DFT results

cubic SrCa3F8 (Pm-3m) was studied in r2SCAN, where its occupation n_2p per F atom equals 5.8 and its centre of gravity of the occupied F 2p states with respect to the top of the valence band equals -1.07 eV.
cubic Au3VSe4 (P-43m) was studied in r2SCAN and r2SCAN+rVV10, where its static k value equals 10.
Cu(111) on top of LaAlO3(10−10) (rhombohedral perovskite structure) was studied in r2SCAN+rVV10 with HSE06 band edges, where its electron Schottky barrier equals 1.72 eV.
orthorhombic Ba3Rh3Sn (Cmcm) was studied in r2SCAN, where its bare intraband plasma frequency ħω_p equals 2.50 eV, its smallest principal Drude plasma energy ħω_p equals 1.00 eV, its energy of the lowest plasmon mode equals 10.56 eV, its absorptance averaged over the solar spectrum in the opaque limit equals 47 %, its luminous transmittance T_lum for a 10 nm thin film equals 28 % and its hyperbolic bandwidth equals 0.00 eV.
NdNpO2I2 (P4mm) was studied in r2SCAN+rVV10 shifted to the HSE06 gap (remark: 4f levels left out), where its direct absorption onset at α = 1 μm⁻¹ equals 3.31 eV, its computed E_onset − E_g equals 0.20 eV, its direct absorption onset at α = 10 μm⁻¹ equals 4.12 eV, its direct-transition absorption coefficient α(589 nm) equals 0.00 per μm and its theoretical maximum power conversion efficiency of a 0.5 μm thick solar cell from direct absorption equals 2.0 %.
Within HSE06, orthorhombic SrS2 (Immm) is found to have a computed E_g^dir of 2.779 eV.
Mobile electrons in tetragonal KNa2BN2 (I4/mmm) was studied in r2SCAN with spin–orbit coupling, where its Seebeck coefficient (1e+18 cm⁻³ doping, 300 K) equals -390 μV/K, its Seebeck coefficient (1e+19 cm⁻³ doping, 300 K) equals -200 μV/K and its Seebeck coefficient (1e+20 cm⁻³ doping, 300 K) equals -62 μV/K.
Within PBEsol, tetragonal Pt2RhCu3 (P4/mmm) is found to have an aggregate shear-wave velocity V_S of 2.170 km s⁻¹ and an elastic-constant Debye temperature T_D of 308.9 K.
Within PBEsol, tetragonal NbPt2Al3 (P4/mmm) is found to have a bulk modulus B_0 of 183 GPa.
orthorhombic Cs2P4O11 (Fmm2) was studied in HSEsol, where its computed direct band gap equals 6.89 eV, its computed E_g (with SOC) equals 6.89 eV, its D_calc equals 2.41 g/cm^3 and its decomposition energy (negative if stable) equals 31 meV per atom.
orthorhombic LaIrAl (Pbcm) was studied in r2SCAN, where its bare intraband plasma frequency ħω_p equals 3.29 eV, its smallest principal Drude plasma energy ħω_p equals 1.70 eV, its energy of the lowest plasmon mode equals 13.84 eV, its absorptance averaged over the solar spectrum in the opaque limit equals 47 %, its luminous transmittance T_lum for a 10 nm thin film equals 21 % and its hyperbolic bandwidth equals 0.00 eV.
Within HSE06, Li on Be's site in BaBe2Si2O7 (Pmn21) (remark: further charges may be stable) is found to have an E(+/-) - E_VBM of 1.03 eV and an E_CBM - E(+/-) of 6.61 eV.
tetragonal Pt7SnP2 (I4/mmm) was studied in r2SCAN, where its EFG V_zz (Sn) equals 5.96 ×10²¹ V/m², its EFG asymmetry parameter η at the Sn site equals 0.00, its EFG V_zz (P) equals -0.23 ×10²¹ V/m² and its EFG asymmetry parameter η at the P site equals 0.00.
Within r2SCAN+rVV10, rhombohedral Y3In3USe8 (R-3m) is found to have an EFG V_zz (Y) of 1.25 ×10²¹ V/m², an EFG asymmetry parameter η at the Y site of 0.02, an EFG V_zz (In) of -2.14 ×10²¹ V/m², an EFG asymmetry parameter η at the In site of 0.11, an In NQCC (absolute value) of 40.0 MHz and a highest nuclear quadrupole resonance frequency of indium of 6.66 MHz.
Within r2SCAN, tetragonal CaTaNbIr2 (I-4m2) is found to have an EFG V_zz (Ca) of 1.25 ×10²¹ V/m², an EFG asymmetry parameter η at the Ca site of 0.00, a Ca NQCC (absolute value) of 1.23 MHz, a highest nuclear quadrupole resonance frequency of calcium of 0.263 MHz, an EFG V_zz (Ta) of 26.0 ×10²¹ V/m² and an EFG asymmetry parameter η at the Ta site of 0.00.
orthorhombic CoSn4 (Ccce) was studied in LDA, where its volume per atom equals 21 A^3/atom.
Within r2SCAN, Hf2MoIr (P4/mmm) is found to have a rigidity modulus of 83.9 GPa, an elastic modulus of 221 GPa, a Poisson's ratio of 0.31, a D_calc of 15.3 g/cm^3, a bulk modulus under hydrostatic loading of 198 GPa and a universal elastic anisotropy (A_U) of 0.19.
S vacancy in HgZn2S3 (Fdd2) (site 16b at 0.02 0.42 0.62, in the growth that favours it most) was studied in r2SCAN with HSE06 band edges (remark: further charges may be stable), where its defect formation energy at the valence band maximum (q = +2) equals -0.35 eV and its defect formation energy at the valence band maximum (q = 0) equals 1.34 eV.
Within r2SCAN, orthorhombic AlAsO4 (Pbcn) is found to have a D_calc of 5.30 g/cm^3, a decomposition energy (negative if stable) of 145 meV per atom and a cohesive energy per atom of 5.00 eV per atom. In experiments on AlAsO4 (trigonal, P3121), the density is 3.25 g/cm³ (298 K).
Within r2SCAN, tetragonal K4Cu3Cl10 (I4/mmm) is found to have a second-order elastic constant C11 of 53.1 GPa, a second-order elastic constant C12 of 18.8 GPa, a second-order elastic constant C13 of 25.9 GPa, a second-order elastic constant C33 of 56.9 GPa, a second-order elastic constant C44 of 11.5 GPa and a second-order elastic constant C66 of 19.0 GPa.
A neutral As-on-P antisite (site 2 of 7) in In7AlP7As (Pm) (32-atom cell) was studied in TASK, where its computed max. energy gap near E_F equals 1.716 eV and its computed E_gap (HOMO-LUMO) equals 1.716 eV.
Within r2SCAN with spin–orbit coupling, mobile electrons in rhombohedral Sr3In(BO3)3 (R-3) is found to have a maximum power factor divided by relaxation time at 300 K of 3.1 ×10¹⁰ W/(m K² s), a maximum power factor divided by relaxation time at 600 K of 8.4 ×10¹⁰ W/(m K² s) and a maximum power factor divided by relaxation time at 900 K of 14 ×10¹⁰ W/(m K² s).
Within r2SCAN+SOC, orthorhombic CsRbSbF5 (Amm2) (remark: doubtful: it includes the strain energy of another functional's geometry) is found to have a ΔE_mix vs. Cmcm Rb2SbF5 and Cmcm Cs2SbF5 of 6.010 meV per atom.
rhombohedral ScInTeSe (R3m) was studied in r2SCAN+rVV10 shifted to the HSE06 gap, where its ordinary refractive index at 589 nm equals 4.08 and its refractive index for 589 nm light polarised parallel to the c-axis equals 4.20.